tetragonal CrPd5S (space group P4/mmm, tetragonal) by r2SCAN meta-GGA -> unit cell volume (Z = 1) 106.3 Å³, volume per atom 15.18 Å³
MoGeSi (space group P4/nmm) by r2SCAN meta-GGA -> volume of the unit cell 89.95 Å³, number of formula units Z 2
hexagonal Hf4GaN3 (space group P63/mmc, hexagonal) by PET-OMat-S (machine-learned potential) -> conventional cell volume 218.1 Å³, number of atoms in the cell 16, volume per atom 13.63 Å³
In6P5As (space group C2) by r2SCAN meta-GGA -> unit cell volume 628.6 Å³, number of atoms in the cell 24, volume per atom 26.19 Å³
HfW3S6Te2 (space group P3m1) by vdW-DF3-opt2 -> unit-cell volume (Z = 1) 244.5 Å³
MgZr2Pd2 (space group P4/mbm) by r2SCAN meta-GGA -> conventional cell volume (10 atoms) 193.4 Å³
monoclinic Sn4SbSeS2 (space group P2/m, monoclinic) by r2SCAN+rVV10 -> unit cell volume 205.1 Å³, number of atoms in the cell 8
rhombohedral Al7As3Sb4 (space group R3m, rhombohedral) by r2SCAN meta-GGA -> volume of the conventional unit cell (hexagonal axes) 1116 Å³, number of formula units Z 3
triclinic NbVMoO8 (space group P1, triclinic) by r2SCAN meta-GGA -> cell volume V 148.7 Å³, number of atoms in the cell 11
GaSiTe3 (space group C2/m) by r2SCAN+rVV10 -> unit cell volume 615.8 Å³, number of atoms in the cell 20
Ca3STe2 (space group I4/mmm) by r2SCAN meta-GGA -> volume of the unit cell (Z = 2) 355.2 Å³
orthorhombic Sr2CdAsSb (space group Cmc21, orthorhombic) by DFT (PBEsol) -> cell volume 605.9 Å³, number of formula units Z 4
orthorhombic LiMnPO4 (space group Pna21, orthorhombic) by HSE06 hybrid DFT -> unit-cell volume (Z = 4) 354.8 Å³, volume per atom 12.67 Å³
K2NiP2 (space group Cmcm) by DFT (PBE) -> volume of the conventional unit cell 502.6 Å³, number of atoms in the cell 20
tetragonal Mo2Co5NiAl4 (space group I4/mmm, tetragonal) by PET-OMat-S (machine-learned potential) -> cell volume 290.4 Å³, number of atoms in the cell 24
rhombohedral TlAc2I2 (space group R-3m, rhombohedral) by rev-vdW-DF2 -> unit cell volume (hexagonal axes, 15 atoms) 636.1 Å³
rhombohedral Hf2In2N (space group R-3m, rhombohedral) by r2SCAN meta-GGA -> unit cell volume (hexagonal axes, Z = 3) 279.7 Å³
orthorhombic Sc3InN4 (space group Amm2, orthorhombic) by r2SCAN meta-GGA -> volume of the conventional unit cell (64 atoms) 806.4 Å³
trigonal Hf3CrSe8 (space group P-3m1, trigonal) by r2SCAN+rVV10 -> unit-cell volume 287.5 Å³, number of formula units Z 1
tetragonal Sr3NbTi2O9 (space group P4/mmm, tetragonal) by MACE-MPA-0 (machine-learned potential) -> volume of the unit cell 191.4 Å³, number of formula units Z 1, volume per atom 12.76 Å³
tetragonal La6AlAs (space group P4/mmm, tetragonal) by PET-OMat-S (machine-learned potential) -> cell volume 237.2 Å³, number of formula units Z 1
monoclinic In4SSe5 (space group C2/m, monoclinic) by r2SCAN meta-GGA -> unit cell volume (20 atoms) 513.7 Å³
Cd4SSeTe2 (space group Pm) by Stillinger-Weber (force field) -> unit cell volume (8 atoms) 239.4 Å³
cubic CdZnV4O8 (space group F-43m, cubic) by SevenNet-l3i5 (machine-learned potential) -> volume of the conventional unit cell (56 atoms) 664.0 Å³
monoclinic KAsH2 (space group P21/m, monoclinic) by r2SCAN meta-GGA -> volume of the unit cell 171.7 Å³, number of atoms in the cell 8
orthorhombic Ba2Pb2Hf2ZrTiO12 (space group Fmmm, orthorhombic) by DFT (PBEsol) -> unit cell volume 1100 Å³, number of atoms in the cell 80
2H-MoTe2 (space group P63/mmc) by r2SCAN+rVV10 -> volume of the unit cell (6 atoms) 154.1 Å³
Na2HgBi (space group Cmcm) by HISS -> cell volume 463.4 Å³, number of atoms in the cell 16
Sr2IrO4 (space group I41/acd) by r2SCAN meta-GGA -> unit cell volume 777.3 Å³, number of atoms in the cell 56
cubic MgAl5S8 (space group F-43m, cubic) by r2SCAN meta-GGA -> cell volume V (Z = 4) 1032 Å³
tetragonal Si3Ge2Sn (space group I-4m2, tetragonal) by DFT-LDA -> unit cell volume (12 atoms) 274.1 Å³
orthorhombic LaVAs3 (space group Pbcm, orthorhombic) by r2SCAN meta-GGA -> conventional cell volume (Z = 4) 419.8 Å³